Simulation summary

| Crystal | Symmetry | Method | Result |
|---|---|---|---|
| Sn5S3Se7 | P3m1 | rev-vdW-DF2 | unit cell volume 381.2 Å³; number of atoms in the cell 15; volume per atom 25.41 Å³ |
| KRbNO8Br | F222 | MACE-MPA-0 (machine-learned potential) | unit cell volume (48 atoms) 869.1 Å³ |
| MgGa2Sb2Te | Imm2 | r²SCAN+rVV10 | unit cell volume 363.2 Å³; number of formula units Z 2 |
| In3Al2P2As3 | R3m | DFT-r2SCAN | unit cell volume (hexagonal axes) 753.1 Å³; number of formula units Z 3 |
| tantalum monoarsenide | No. 109 | PET-OMAD-S (machine-learned potential) | unit cell volume 136.6 Å³; number of atoms in the cell 8 |
| NaMn5Ir4As | No. 129 | DFT-r2SCAN | unit cell volume (44 atoms) 664.0 Å³ |
| AuIn4 | Ccce | DFT-PBEsol | unit cell volume (20 atoms) 484.4 Å³; volume per atom 24.22 Å³ |
| double perovskite Ba2LuSbO6 | - | r²SCAN0 | unit cell volume (Z = 4) 576.0 Å³; volume per atom 14.40 Å³ |
| ordered Rb1.5K0.5MnCl4 | No. 164 | r²SCAN+U+rVV10 | unit cell volume (14 atoms) 449.5 Å³ |
| LaYN2 | No. 123 | DFT-r2SCAN | unit cell volume (4 atoms) 66.97 Å³ |
| Fe2NiIrGe8 | No. 71 | SevenNet-l3i5 (machine-learned potential) | unit cell volume (Z = 2) 431.9 Å³ |
| rock-salt muriate of potash | No. 225 | B3LYP | unit cell volume 262.0 Å³; number of formula units Z 4 |
| B2NSb | No. 187 | DFT (LDA) | unit cell volume (Z = 1) 69.27 Å³ |
| CsRbSnI6 | No. 129 | LAK | unit cell volume (Z = 2) 820.8 Å³ |
| Cs2Rb3PuO6 | No. 12 | r²SCAN+U | unit cell volume 528.2 Å³; number of formula units Z 2 |
| Hf3Nb4N7 | No. 12 | DFT-PBEsol | unit cell volume 307.2 Å³; number of formula units Z 2 |